{"compound": "In2GaAl3Sb6", "space_group": "P-4m2", "system": "neutral fluorine interstitial defect, 24-atom cell, from the pure elements", "method": "DFT-PBEsol", "defect formation energy [eV]": -2.85}
{"compound": "Ge3Si13", "space_group": "P1", "system": "neutral missing silicon atom, site 1a at 0.87 0.62 0.13, Si-rich", "method": "DFT (r2SCAN)", "defect formation energy [eV]": 3.41}
{"compound": "SnSi6", "space_group": "C2/m", "system": "neutral interstitial silicon, 42-atom cell, Sn-rich", "method": "DFT (r2SCAN)", "defect formation energy [eV]": 3.72}
{"compound": "Ge2Si3C3", "space_group": "Amm2", "system": "neutral interstitial germanium, 32-atom cell, from the pure elements", "method": "WC", "remark": "doubtful: it includes the strain energy of another functional's geometry", "defect formation energy [eV]": 3.96}
{"compound": "La5Pt2Sn", "space_group": "Fmmm", "system": "neutral lanthanum antisite on the platinum site (site 1 of 2), 32-atom cell, from the pure elements", "method": "rev-vdW-DF2", "remark": "doubtful: it includes the strain energy of another functional's geometry", "defect formation energy [eV]": 3.44}
{"compound": "InBiO4", "space_group": "P2/c", "system": "neutral indium antisite on the bismuth site, 24-atom cell, from the pure elements", "method": "LAK", "remark": "doubtful: it includes the strain energy of another functional's geometry", "defect formation energy [eV]": 0.63}
{"compound": "CaZn2As2", "space_group": "P-3m1", "system": "neutral missing arsenic atom, As-rich", "method": "DFT (r2SCAN)", "defect formation energy [eV]": 3.43}
{"compound": "In2Al2NP3", "space_group": "Pmm2", "system": "neutral nitrogen antisite on the phosphorus site (site 1 of 2), 32-atom cell, from the pure elements", "method": "r²SCAN+rVV10", "defect formation energy [eV]": 0.01}
{"compound": "quadruple perovskite CaPd3V4O12", "system": "neutral missing oxygen atom, O-rich", "method": "DFT (r2SCAN)", "defect formation energy [eV]": 2.88}
{"compound": "BaCaIr2N2", "space_group": "P-4m2", "system": "neutral calcium antisite on the iridium site, 24-atom cell, from the pure elements", "method": "DFT (r2SCAN)", "remark": "doubtful", "defect formation energy [eV]": 1.04}
{"compound": "YMn2Ge2", "space_group": "I4/mmm", "system": "neutral Y interstitial, 25-atom cell, from the pure elements", "method": "DFT-PBEsol", "defect formation energy [eV]": 5.11}
{"compound": "Sn12GeSiO16", "space_group": "P3m1", "system": "neutral lithium interstitial defect, 30-atom cell, from the pure elements", "method": "hybrid DFT (HSE06)", "remark": "doubtful: it includes the strain energy of another functional's geometry", "defect formation energy [eV]": -0.16}